Calculated properties

B2NP (space group I-42d, #122)
functional: AM05
unit-cell volume (16 atoms): 136.9 Å³
volume per atom: 8.559 Å³

Cd6Se5Te (space group Cm, #8)
functional: bond-order (force field)
unit-cell volume: 684.9 Å³
number of atoms in the cell: 24

molybdenum triboride (space group R-3m, #166)
functional: SCAN+rVV10
unit-cell volume (hexagonal axes): 218.1 Å³
number of formula units Z: 6

tricopper antimonide (space group Fm-3m, #225)
functional: r2SCAN+rVV10
unit-cell volume (16 atoms): 231.5 Å³

C5H4N2O7U (space group P21/c, #14)
functional: r2SCAN+rVV10
unit-cell volume: 799.5 Å³
number of atoms in the cell: 76

Al2Cu2Pd2TiZr (space group P-4m2, #115)
functional: r2SCAN
unit-cell volume: 120.2 Å³
number of formula units Z: 1

Fe17Gd2N3 (space group R-3m, #166)
functional: r2SCAN
unit-cell volume (hexagonal axes): 829.0 Å³
number of atoms in the cell: 66

BeCdGe2P4 (space group I-4, #82)
functional: LDA
unit-cell volume: 305.4 Å³
number of formula units Z: 2
volume per atom: 19.09 Å³

MoSTe (space group F-43m, #216)
functional: WC
unit-cell volume (48 atoms): 1052 Å³

Ag2CuNbTe4 (space group P-42m, #111)
functional: PBEsol
unit-cell volume: 231.5 Å³
number of formula units Z: 1

AlBGa2N3P (space group Pm, #6)
functional: PBEsol
unit-cell volume: 91.36 Å³
number of formula units Z: 1

rock-salt CaSe (space group Fm-3m)
functional: HSE06
unit-cell volume: 210.2 Å³
number of formula units Z: 4

LaRh3Sb (space group Imma)
functional: r2SCAN
unit-cell volume (20 atoms): 388.4 Å³

BHfN3Nd2O2 (space group Pnma, #62)
functional: r2SCAN
unit-cell volume (Z = 4): 459.7 Å³

CSbZr6 (space group R-3, #148)
functional: r2SCAN
unit-cell volume (hexagonal axes): 504.0 Å³
number of formula units Z: 3
volume per atom: 21.00 Å³

cubic barium fluoride
functional: PBEsol
unit-cell volume: 230.4 Å³
number of formula units Z: 4